Calculated properties

1. C4H9AsO4S (space group Pc): r²SCAN+D3(BJ) unit cell volume 417.9 Å³, number of atoms in the cell 38
2. Cs4AuH3 (space group Pmmm, no. 47): r²SCAN+rVV10 unit cell volume (Z = 1) 285.3 Å³
3. Ru3As2 (space group P-4m2): r²SCAN+rVV10 unit cell volume 77.05 Å³, number of formula units Z 1
4. SrSnPb2 (space group P4/mmm): MACE-MPA-0 (machine-learned potential) unit cell volume 124.3 Å³, number of atoms in the cell 4, volume per atom 31.09 Å³
5. RbSr2AsI2 (space group R-3m, no. 166): r2SCAN unit cell volume (hexagonal axes) 718.7 Å³, number of formula units Z 3
6. EuIr2Pb2 (space group P4/nmm, no. 129): PBE+U unit cell volume (10 atoms) 243.6 Å³
7. CaFe4V2O12 (space group P6_3/mmc, no. 194): r²SCAN+U unit cell volume (Z = 2) 471.6 Å³
8. Na3TaO4 (space group I-42m, no. 121): HSE06 unit cell volume (Z = 2) 258.3 Å³
9. Ba2LaAgTi4O12 (space group Amm2, no. 38): r²SCANh unit cell volume 491.2 Å³, number of atoms in the cell 40
10. CaCr2O6 (space group C2/c): r²SCAN+rVV10 unit cell volume 398.9 Å³, number of formula units Z 4, volume per atom 11.08 Å³
11. TaV3Ga2C2 (space group P3m1, no. 156): r2SCAN unit cell volume 99.46 Å³, number of atoms in the cell 8, volume per atom 12.43 Å³
12. Al7NP3As3 (space group R3m, no. 160): r2SCAN unit cell volume (hexagonal axes) 837.5 Å³, number of atoms in the cell 42
13. CrTaNbC3 (space group P3m1, no. 156): LDA unit cell volume 59.81 Å³, number of atoms in the cell 6
14. CaIr2Si2 (space group I4/mmm): r2SCAN unit cell volume 166.5 Å³, number of atoms in the cell 10, volume per atom 16.65 Å³
15. Sn2CSi (space group R3m, no. 160): PBEsol unit cell volume (hexagonal axes) 457.1 Å³, number of atoms in the cell 24, volume per atom 19.04 Å³
16. wurtzstannite Cu2ZnGeS4: r²SCANh unit cell volume 296.8 Å³, number of atoms in the cell 16
17. LaPtAs (space group P-6m2, no. 187): vdW-DF2 unit cell volume 75.02 Å³, number of formula units Z 1, volume per atom 25.01 Å³
18. AgSbI4 (space group C2/m): HSE06+D3 unit cell volume 414.8 Å³, number of atoms in the cell 12, volume per atom 34.57 Å³
19. AgSb3 (space group Pm-3m): PET-OMat-S (machine-learned potential) unit cell volume 102.5 Å³, number of atoms in the cell 4, volume per atom 25.63 Å³
20. Sr7Re4O19 (space group C2/m): r2SCAN unit cell volume 783.0 Å³, number of formula units Z 2
21. NbWSe4 (space group Cm, no. 8): LDA unit cell volume (Z = 2) 242.5 Å³, volume per atom 20.21 Å³
22. Cs6AgAuO2 (space group P-6m2): PBEsol unit cell volume (Z = 1) 370.0 Å³
23. SmRu3B2 (space group P6/mmm, no. 191): r2SCAN unit cell volume (6 atoms) 79.50 Å³
24. stannite Cu2ZnSnS4: LDA unit cell volume (Z = 2) 303.2 Å³